Computed values

crystal	space group	method	Ps [μC/cm2]	ferroelectric switching barrier (upper bound) [meV atom⁻¹]
lithium hypomanganate	Pmn2₁, no. 31	r2SCAN+U	90.4	47.3